Calculations on EuNbO₄ (europium orthoniobate) (space group C2/c, #15) with r²SCAN yield a conventional cell volume (Z = 4) of 306.5 Å³ and a volume per atom of 12.77 Å³. Calculations on NbTaVC₃ (space group I4mm, #107) with PET-OMAD-S (machine-learned potential) yield a conventional cell volume of 124.6 Å³ and a number of formula units Z of 2. With optB86b-vdW, we obtain for SnHgAg₂TeSe₃ (space group P1, #1) a conventional cell volume of 236.7 Å³ and a number of formula units Z of 1. Calculations on Bi₃AgRhTiCa (space group Pm, #6) with r²SCAN yield a conventional cell volume of 1766 Å³ and a number of atoms in the cell of 70. With PET-MAD-S 1.6 (machine-learned potential), we obtain for ZnSn₂N (space group C2/m, #12) a conventional cell volume of 144.0 Å³ and a number of formula units Z of 2. With GGA-PBEsol, we obtain for Al₂WTi (space group Pmmm, #47) a conventional cell volume (4 atoms) of 61.15 Å³ and a volume per atom of 15.29 Å³. Calculations on rock-salt InAs (space group Fm-3m) with OFR2 yield a conventional cell volume (Z = 4) of 180.4 Å³. Calculations on TiC (titanium carbide) (space group Cmmm, #65) with r²SCAN yield a conventional cell volume of 42.53 Å³ and a number of formula units Z of 2. With AM05, we obtain for SrLiZn (space group P4/nmm) a conventional cell volume (6 atoms) of 162.1 Å³. Calculations on Sc2Ag2Cu2CdIn (space group P-4m2) with HSE yield a conventional cell volume of 143.5 Å³ and a number of atoms in the cell of 8. Calculations on Re₂SSe₃ (space group P3m1, #156) with PBE+D3(BJ) yield a conventional cell volume of 220.4 Å³ and a number of formula units Z of 2. With r²SCAN, we obtain for Al₆Ga₂Ru (space group P6̄2m, #189) a conventional cell volume of 142.3 Å³ and a number of atoms in the cell of 9. With GGA-PBE, we obtain for In4Al2P3As3 (space group Pmm2) a conventional cell volume (Z = 1) of 311.2 Å³ and a volume per atom of 25.94 Å³. With GGA-PBEsol, we obtain for Sc2PtCdZn2 (space group Amm2) a conventional cell volume (24 atoms) of 415.1 Å³. Calculations on WGdC₄ (space group Pbam, #55) with PBE+U yield a conventional cell volume (24 atoms) of 264.7 Å³. Calculations on CuBr₂ (copper(II) bromide) (space group Pa3̄, #205) with HSE (remark: doubtful) yield a conventional cell volume (Z = 4) of 263.9 Å³.